Calculated properties

PBE gives B at the Si position (B$_{\mathrm{Si}}$) (site 1 of 2) in ordered Ge$_{0.25}$Si$_{0.75}$O$_2$ (#10) (1 in 12) a substitution energy E$_{sub}$ of 5.0 eV.
SevenNet-0 (machine-learned potential) predicts that C at the N position (C$_{\mathrm{N}}$) (next to 4 Ge) in ordered Sn$_{0.5}$Ge$_{2.5}$N$_4$ (#166) (1 in 16) has a substitution energy E$_{sub}$ of 1.9 eV.
vdW-DF-cx predicts that Sb at the Ge position (Sb$_{\mathrm{Ge}}$) (site 3 of 3) in Ge6 Si5 Sn1 (#157) (1 in 18) (remark: doubtful: it includes the strain energy of another functional's geometry) has a substitution energy E$_{sub}$ of 0.8 eV.
r2SCAN gives C substituting for N (site 3 of 4) in ScInN2 (P2/m) (1 in 12) a substitution energy E$_{sub}$ of 3.5 eV.
BLYP gives Cr substituting for Ni in rutile NiF2 (P42/mnm) (1 in 8) (remark: not the ground state; doubtful: it includes the strain energy of another functional's geometry) a substitution energy E$_{sub}$ of -2.4 eV.
MACE-MPA-0 (machine-learned potential) predicts that Zn at the Cu position (Zn$_{\mathrm{Cu}}$) in Au3 Cu1 (#221) (1 in 8) has a substitution energy E$_{sub}$ of -0.4 eV.
PET-MAD-S 1.6 (machine-learned potential) predicts that As at the P position (As$_{\mathrm{P}}$) in Ir1 La1 P1 (#109) (1 in 10) has a substitution energy E$_{sub}$ of 0.5 eV.
r2SCAN gives Hf substituting for Nb in A15 Nb3Al (Pm-3n) (1 in 24) a substitution energy E$_{sub}$ of 0.1 eV.
PET-OMAD-S (machine-learned potential) gives Pt at the Pd position (Pt$_{\mathrm{Pd}}$) in As2 Pd2 Sr1 (#10) (1 in 12) a substitution energy E$_{sub}$ of 0.2 eV.
r2SCAN+rVV10 gives Cu at the Ni position (Cu$_{\mathrm{Ni}}$) in nickel monoaluminide (#166) (under +1.6% of biaxial strain in the (0001) plane ({111} on the underlying cubic axes), 1 in 16) a substitution energy E$_{sub}$ of 0.5 eV.
r2SCAN predicts that Ta at the Nb position (Ta$_{\mathrm{Nb}}$) in Al5 Cu1 Nb1 Ti1 (#123) (1 in 4) has a substitution energy E$_{sub}$ of 0.3 eV.
optB88-vdW predicts that Sb at the Te position (Sb$_{\mathrm{Te}}$) in Se1 Te1 Ti1 (#187) (1 in 8) (remark: doubtful: it includes the strain energy of another functional's geometry) has a substitution energy E$_{sub}$ of 1.2 eV.
PBE gives N at the C position (N$_{\mathrm{C}}$) (4-fold site) in C2 Si1 W1 (#186) (1 in 16) a substitution energy E$_{sub}$ of -1.3 eV.
r2SCAN+rVV10 gives In at the Si position (In$_{\mathrm{Si}}$) in Ge11 Si1 (#156) (1 in 4) (remark: doubtful: it includes the strain energy of another functional's geometry) a substitution energy E$_{sub}$ of 0.6 eV.
r2SCAN gives Sr at the Y position (Sr$_{\mathrm{Y}}$) (site 3 of 3) in N7 Sc4 Y3 (#160) (1 in 9) a substitution energy E$_{sub}$ of 4.0 eV.
optB88-vdW gives Br at the S position (Br$_{\mathrm{S}}$) (site 1 of 2) in scandium(III) sulfide (#12) (1 in 18) (remark: doubtful: it includes the strain energy of another functional's geometry) a substitution energy E$_{sub}$ of 0.1 eV.
RPBE predicts that Bi at the Hf position (Bi$_{\mathrm{Hf}}$) in monoclinic hafnium oxide (1 in 8) (remark: doubtful: it includes the strain energy of another functional's geometry) has a substitution energy E$_{sub}$ of 8.4 eV.
PBEsol predicts that Co at the Ru position (Co$_{\mathrm{Ru}}$) in marcasite-type ruthenium diphosphide (1 in 8) (remark: doubtful: it includes the strain energy of another functional's geometry) has a substitution energy E$_{sub}$ of 0.5 eV.
PET-OMat-S+D3(BJ) (machine-learned potential) gives La at the Sr position (La$_{\mathrm{Sr}}$) in strontium fluoride (#139) (under -2.25% of biaxial strain in the (001) plane, 1 in 8) a substitution energy E$_{sub}$ of 1.7 eV.